Computed values

Formula	Symmetry	Case	Theory	Remark	Result
AgAlCu2Sc4	R-3m, No. 166	-	DFT (r2SCAN)	-	shear modulus 38.7 GPa; Young's modulus E 101 GPa; Poisson's ratio 0.31; crystallographic density Dx 4.98 g/cc; bulk modulus 89.4 GPa; universal anisotropic index 1.1
CoRu3	Pm-3m	-	r²SCAN+DMFT at 600 K with a fixed double counting	-	relative change in resistivity for a tenfold reduction in the assumed scattering rate 87 %
P-3m1 Ti2O(0001) on R-3c Ga2O3(0001)	-	-	r²SCAN+rVV10	this method failed a lab check: work of separation	work of separation W_sep 2.70 J/m2
Bi2Sb2Te3	R-3m, No. 166	-	r²SCAN+rVV10	-	CIE 1976 lightness 88; a* coordinate in CIELAB color space 0.00; CIELAB b* (+ yellow, − blue) -1; C* value in CIELAB color space 1
Ag2HgSiTe2Se2	C2	holes	HSE06+SOC	-	peak τ-scaled power factor σS²/τ at 300 K under the constraint abs(S) ≥ 100 μV K⁻¹ 8.4 ×10¹⁰ W/(m K² s)
Se9S	P3121	(11-21) surface	r²SCAN+rVV10	may be polar	γ_surf 0.24 J/m2
Pm-3m TbZn(100) on Pm-3m LaCd(100)	-	-	r²SCAN+rVV10	-	work of separation W_sep 2.24 J/m2; shortest distance across the interface 2.56 Å; contact potential difference Φ(TbZn) − Φ(LaCd) 0.434 eV
CuS3ScSn	Cmc2_1, No. 36	-	DFT (r2SCAN)	-	effective mass of electrons 0.85 m₀
film of Pm-3m YMg(100) on P6_3mc ZnO(11-20)	-	-	r²SCAN+rVV10 with HSE06 band edges	this method failed a lab check: a barrier's change between two metals on one substrate	n-type SBH -0.0107 eV; p-type SBH 2.53 eV
CaMn3V4O12	C2/m	-	r²SCAN+U	-	formation energy per atom -2.48 eV per atom
C12H17NS	P2_1, No. 4	-	r²SCAN+rVV10	-	electron effective mass for density of states calculations 7.4 m₀; effective DOS Nc (T = 300 K) 5e+20 cm^-3; energy offset of the second conduction band from the first 0.00 eV; hole effective mass mp* 5.1 m₀; hole DOS effective mass 11 m₀; VB effective density of states at 300 K 9.4e+20 cm^-3
LaRhAs	I41md	-	DFT (r2SCAN)	-	wavelength of the reflectance dip 740 nm; dip reflectivity R_dip 48 %
ErZnAsO	P4/nmm	-	DFT (r2SCAN)	-	4p-projected electron count per As site in the occupied bands 4.5; VBM-referenced center of mass of the occupied As 4p partial DOS -2.82 eV; 2p-projected electron count per O site in the occupied bands 4.9; VBM-referenced center of mass of the occupied O 2p partial DOS -4.58 eV
V6Mo	R-3	-	DFT (r2SCAN)	-	a 11.19 Å; unit-cell parameter c 2.628 Å; crystallographic density Dx 7.017 g/cc; nearest-neighbor distance averaged over all atoms 2.546 Å; shortest interatomic contact 2.535 Å
Ir4Si5	P21/m	-	DFT (r2SCAN)	-	electronic density of states N(EF) with SO coupling 0.14 per eV per atom; atomisation energy per atom including spin-orbit effects 6.12 eV per atom
A-lanthanum oxide	-	lanthanum monovacancy complexed with strontium substituting for lanthanum	hybrid DFT (HSE06)	Sr_La–v_La(+1) can rearrange into a lower defect; the host may rearrange around Sr_La–v_La(+1); a lower state of Sr_La–v_La(+1) may be missing	net spin moment at charge +1 1 μB
Al4Ba3O9	P-1, No. 2	-	DFT (r2SCAN)	-	pressure derivative of the band gap 45.7 meV/GPa; calculated band-gap deformation potential dE_g/d ln V -3.80 eV; calculated direct-gap volume deformation potential aV -4.06 eV; bulk modulus 83.0 GPa
RaO	P63/mmc	-	DFT (r2SCAN)	-	V/N 22.7 Å³ per atom
Hf2N3Y	P-3m1, No. 164	-	hybrid DFT (HSE06)	-	elastic stiffness constant C33 455.7 GPa; elastic stiffness constant C44 188.2 GPa; Poisson's ratio (Voigt–Reuss–Hill average) 0.213; longitudinal wave velocity of the polycrystalline aggregate 6.590 km/s; speed of sound (shear waves, polycrystal) 3.979 km/s; θD from the mean sound velocity 566.5 K
Ba2Cu5LaS6	C2/m, No. 12	absolute temperature 300 K	DFT (r2SCAN)	-	lattice thermal conductivity along the a axis within a single 100 nm grain 0.70 W m⁻¹ K⁻¹; grain-interior phonon thermal conductivity parallel to b at 100 nm grain size 1.3 W m⁻¹ K⁻¹; grain-interior phonon thermal conductivity parallel to c at 100 nm grain size 0.77 W m⁻¹ K⁻¹
MnV3Zr2	R-3m, No. 166	-	DFT (r2SCAN)	-	unscreened Drude ħω_p 3.13 eV; smallest principal value of unscreened ħω_p 2.96 eV; lowest volume plasmon energy Ep 9.37 eV; Q_LSP (−ε′/ε″) at 633 nm 0.25; solar absorptance at zero transmittance 38 %; T_lum (film thickness 10 nm) 18 %
C2NOZr4	Imma, No. 74	-	DFT (r2SCAN)	-	crystallographic density Dx 6.905 g/cc; nearest-neighbor distance averaged over all atoms 2.295 Å; a 6.558 Å; b lattice parameter 9.313 Å; unit-cell parameter c 6.598 Å
Zn2TaN3	Cmc21	-	DFT (r2SCAN)	-	distance to the convex hull 0.0 meV/atom; cohesion energy 4.90 eV per atom; crystallographic density Dx 7.78 g/cc; ΔEf with SOC -0.688 eV per atom
AlIrV6	Amm2, No. 38	-	DFT (r2SCAN)	-	electronic density of states N(EF) with SO coupling 0.41 per eV per atom; atomisation energy per atom including spin-orbit effects 5.06 eV per atom